crystal; space group; system; method; result
rhombohedral Bi₂RuAlO₆; R3̄; +1% equibiaxial strain in (0001); r2SCAN meta-GGA; "density of states within about 0.2 eV of the Fermi level 0.422 states/eV per atom; spin polarisation near the Fermi level -99.95 %; largest spin moment on one atom 0.756 μB; energy relative to the unstrained cell 2.719 meV/atom; mean in-plane stress, positive in tension 3.970 GPa"
tetragonal In₂AsN; P4/mmm; pressure: 6 GPa; HSE06 hybrid DFT; lowest optical phonon at the zone centre (negative if imaginary) -177.6 cm⁻¹
tetragonal La₂MgNi₂; P4/mbm; (2 1 1) surface, treated as non-magnetic; r2SCAN meta-GGA; work function 2.92 eV
tetragonal TaNb₂B₃O₁₂; I4₁/amd; (1 1 6) surface; r2SCAN meta-GGA; surface energy 1.01 J/m²